DFT results

LAK predicts that AlB2-type chromium diboride [P6/mmm] has a cell volume of 24.09 Å³, a number of atoms in the cell of 3 and a volume per atom of 8.030 Å³.

r2SCAN+rVV10 gives beta-pyrochlore RbOs₂O₆ a volume of the conventional unit cell (Z = 8) of 1025 Å³ and a volume per atom of 14.23 Å³.

DFT-r2SCAN gives cubic MnCo₂Te [Fm3̄m] a conventional cell volume (16 atoms) of 223.2 Å³.

EAM (force field) gives rhombohedral CoCu₂Al [R3̄m] a unit cell volume (hexagonal axes) of 153.9 Å³ and a number of formula units Z of 3.

r2SCAN+rVV10 gives rock-salt LaSe [Fm-3m] a unit cell volume of 224.8 Å³, a number of formula units Z of 4 and a volume per atom of 28.10 Å³.

DFT-PBEsol gives Sr2CrGeO6 [Fm-3m] a unit-cell volume (Z = 4) of 441.0 Å³.

DFT-HSE06 gives orthorhombic Rb₂Li₂TeSe [Imma] a unit cell volume of 712.9 Å³, a number of formula units Z of 4 and a volume per atom of 29.70 Å³.

r2SCAN+rVV10 predicts that monoclinic HgI₄ [C2/c] has a conventional cell volume (Z = 4) of 839.6 Å³ and a volume per atom of 41.98 Å³.